PBEsol gives NaAlSiO4 (I-4) a density of 2.504 g/cm³, a mean distance to the nearest neighbour of 1.760 Å, a lattice constant a of 5.007 Å, a lattice constant c of 7.514 Å and a mean distance from the Na site to its 4 nearest neighbours of 2.394 Å. Experiment gives NaAlSiO4 (carnegieite (triclinic)) a density of 2.51 g/cm³.